Mg₆NiCu₅ in Immm
functional: DFT (r2SCAN)
(ρλ)_max (worst transport axis): 9.84 ×10⁻¹⁶ Ω m²

K₂OsI₂Cl₄ in C2/m
functional: r2SCAN+rVV10
distance to the convex hull: 45 meV atom⁻¹
cohesive energy E_c: 3.27 eV atom⁻¹
calculated density: 4.09 g cm⁻³
formation energy E_f calculated with spin–orbit coupling (SOC): -1.205 eV atom⁻¹

CaFe₂Si₂ in I4/mmm
functional: DFT (r2SCAN)
calculated density: 4.37 g cm⁻³
energy relative to competing phases: 33 meV atom⁻¹
cohesive energy E_c: 4.50 eV atom⁻¹
DOS at the Fermi level: 0.37 per eV per atom

La₂AuGa in Amm2
functional: DFT (r2SCAN)
elastic constant C44: 5.0 GPa
elastic constant C55: 26.2 GPa
elastic constant C66: 29.1 GPa

K₂PdTe₂ in Immm, Hᵢ center
functional: the study of a defect in HSE06 (with r2SCAN+rVV10's lattice and size correction)
donor ionisation energy E_C − E_D calculated with HSE06: 0.46 eV
HSE06 acceptor ionisation energy of the defect, measured from the top of the valence band: 0.53 eV
HSE06-calculated depth ΔE of the deepest defect level from the closer of E_c and E_v: 0.45 eV
HSE06 formation energy of H_i⁺ at the VBM (H₂ gas reference): 1.39 eV

tungstic oxide in P4/nmm
functional: hybrid DFT (HSE06)
ΔH_f: -2.12 eV atom⁻¹
observed: WO3 (P21/c): formation enthalpy -194 kcal/mol, or -2.1 eV/atom (298 K)

BaMg2AgZn in I4mm
functional: DFT (r2SCAN)
absolute value of the nuclear quadrupole coupling constant of zinc: 6.55 MHz
highest-frequency Zn NQR line: 1.97 MHz

TlInCl2F4 in C2/m
functional: r2SCAN+D3(BJ)-ATM
frequency of the lowest Γ-point optical mode (negative values denote imaginary frequencies): 65.29 cm-1
one-third of the trace of the high-frequency dielectric tensor: 3.161
static refractive index n(0) averaged over directions: 1.778

ordered Mg₂In₀.₅Ga₂.₅ in P4/mmm
functional: DFT (r2SCAN)
CIELAB lightness L*: 93
a* value: 0.00
b* coordinate in CIELAB colour space: -2
chroma (C*_ab): 2

Nb₂RuTe₄ in C2/m
functional: DFT (r2SCAN)
mean Bader effective charge Q_B of Ru: 0.00 e
mean Bader effective charge Q_B of Nb: 1.05 e
mean Bader effective charge Q_B of Te: -0.52 e

CaTi₂O₄ in Pnma
functional: r2SCAN+U shifted to the HSE06 gap
static index of refraction (electronic only): 2.15
high-frequency relative permittivity: 4.62
index of refraction n for 589 nm light: 2.27
long-wavelength birefringence: 0.074
589 nm birefringence: 0.134
E_onset (direct absorption, α = 1/μm): 2.31 eV

Pt₇Ge₂Sb in I4/mmm
functional: DFT (r2SCAN)
cell volume per atom: 16.6 A^3/atom

Y₅AuZn₂ in I4/mcm
functional: DFT (r2SCAN)
D(E_F): 0.97 per eV per atom

Eu₇H₁₂Br₂ in P-6
functional: DFT (r2SCAN)
mean Bader effective charge Q_B of Eu: 1.43 e
mean Bader effective charge Q_B of H: -0.70 e
mean Bader effective charge Q_B of Br: -0.80 e

Hf₃AlN in Cmcm
functional: DFT (r2SCAN)
interband contribution to ε_2 at 3 eV: 12
interband contribution to ε_2 at 5 eV: 7.4

CePtSn in F-43m
functional: DFT (r2SCAN)
calculated density: 10.05 g cm⁻³
cohesive energy E_c: 5.35 eV atom⁻¹

TiNb14In in P4/mmm
functional: DFT (r2SCAN)
absolute value of the nuclear quadrupole coupling constant of indium: 18.1 MHz
highest-frequency In NQR line: 3.01 MHz

Ba₂Mg₃O₅ in P4/nmm
functional: DFT (r2SCAN)
ΔH_f: -2.83 eV atom⁻¹

dichromium nitride in P-31m
functional: DFT-PBE
Cr spin magnetic moment m_s: 0.91 μ_B

Bi₂OS₂ in P4/nmm, vacancy-mediated bismuth self-diffusion, ion charge: 3, path: the easiest
functional: r2SCAN+rVV10 on a learned potential's paths
migration barrier: 0.67 eV

Rb₂Na₂MgZn₃P₄ in Fmm2
functional: DFT-PBEsol
directionally averaged hole effective mass (harmonic mean): 0.506 mₑ
isotropic shear modulus μ (Hill approximation): 17.21 GPa
modulus of elasticity (Hill average): 42.83 GPa
largest normal-mode wavenumber at the simulation cell's Brillouin-zone center: 346.8 cm-1
Voigt-Reuss-Hill Poisson ratio ν_VRH: 0.245
longitudinal acoustic velocity (polycrystalline average): 3.861 km s⁻¹

KCrCl₂F in P4/mmm
functional: r2SCAN+U
nearest-neighbour Cr–F distance: 1.96 Å
nearest-neighbour Cr–Cl distance: 2.58 Å
nearest-neighbour K–Cl distance: 3.25 Å

Cu2CdTiS4 in I-42m
functional: DFT (r2SCAN)
remark: doubtful
static dielectric constant: 13.1

ScGaAl in Pmma
functional: PET-MAD-S 1.6 (machine-learned potential)
isotropic shear modulus μ (Hill approximation): 58.82 GPa
modulus of elasticity (Hill average): 142.9 GPa
Voigt-Reuss-Hill Poisson ratio ν_VRH: 0.215
longitudinal acoustic velocity (polycrystalline average): 6.034 km s⁻¹
polycrystalline transverse sound velocity: 3.637 km s⁻¹
θ_D from elastic constants: 460.0 K

film of BAs(100) (F-43m) on BeS(100) (F-43m), coincidence cell 3
functional: r2SCAN+rVV10
remark: this method missed its lab check
valence band offset ΔE_v (positive if lower in BeS): 2.88 eV
conduction band offset ΔE_c (positive if lower in BeS): 0.62 eV

Ga₄Cr₂O₉ in P-3c1
functional: hybrid DFT (HSE06)
high-frequency relative permittivity: 4.27
RI: 2.07
optical anisotropy Δn: 0.019
reflectance R (hν < E_g): 0.121
α_el: 18.1 Å³ per formula unit

Ca₅Ni₁₅B₄ in P6₃/mmc
functional: DFT (r2SCAN)
unscreened Drude ħω_p: 2.19 eV
minimum unscreened ħω_p over polarizations: 2.02 eV
lowest plasmon frequency: 9.47 eV
Q_LSP (−ε′/ε″) at 633 nm: 0.29
solar energy absorption of an opaque layer: 40 %
light transmittance τ_v of a 10 nm layer: 27 %

HgIn₂NpCl₆ in R3
functional: r2SCAN+rVV10 shifted to the HSE06 gap
static index of refraction (electronic only): 2.01
high-frequency relative permittivity: 4.03
index of refraction n for 589 nm light: 2.31
long-wavelength birefringence: 0.108
589 nm birefringence: 0.291
E_onset (direct absorption, α = 1/μm): 2.12 eV

Rh(100) (Fm-3m)/Hf(0001) (P6₃/mmc), coincidence cell 2
functional: r2SCAN+rVV10
interface separation energy: 6.52 J/m²
shortest interatomic distance across the interface: 2.54 Å
V_CPD: 0.546 eV

zircon (ZrSiO₄), V(O)-V(Si) pair
functional: PBE0
remark: v_O–v_Si can rearrange into a lower defect
trap level E_t − E_v (2-/3-): 6.15 eV

P42/nmc HfO2(001) on P-1 HfZrO4(001) [baddeleyite (001)]
functional: r2SCAN+rVV10 with HSE06 band edges
valence band offset ΔE_v (positive if lower in HfZrO₄): -0.46 eV
conduction band offset ΔE_c (positive if lower in HfZrO₄): 0.48 eV

Ca₂SnBi₆ in C2/m
functional: r2SCAN+rVV10
spectral reflectance R(λ) at 450 nm: 64 %
spectral reflectance R(λ) at 550 nm: 64 %
spectral reflectance R(λ) at 633 nm: 65 %
spectral reflectance R(λ) at 650 nm: 66 %